First-principles data

| Formula | Symmetry | System | Functional | Remark | Result |
|---|---|---|---|---|---|
| Cr2PbCaO8 | P-3m1 | - | r2SCAN shifted to the HSE06 gap | - | lowest photon energy with direct absorption coefficient α_dir ≥ 1 μm⁻¹ 3.86 eV; calculated E_onset − E_g 0.29 eV; lowest photon energy with direct absorption coefficient α_dir ≥ 10 μm⁻¹ 4.02 eV; 589 nm absorption coefficient due to k-conserving transitions 0.00 per μm; ideal solar cell efficiency η (thickness L = 0.5 μm, direct absorption) 0.1 % |
| Sc2MgO4 | I-42d | no spin | r2SCAN+U | - | average volume per atom 11.2 Å³ per atom |
| Sn8PdAgNi4 | C2/m | -3% biaxial strain in the (001) plane | r2SCAN meta-GGA | doubtful | energy relative to the unstrained structure 20.00 meV per atom |
| FeScAs2O8 | I-4m2 | - | r2SCAN+U shifted to the HSE06 gap | - | lowest photon energy with direct absorption coefficient α_dir ≥ 1 μm⁻¹ 4.00 eV; calculated E_onset − E_g 0.14 eV; lowest photon energy with direct absorption coefficient α_dir ≥ 10 μm⁻¹ 4.13 eV; 589 nm absorption coefficient due to k-conserving transitions 0.00 per μm; ideal solar cell efficiency η (thickness L = 0.5 μm, direct absorption) 0.0 % |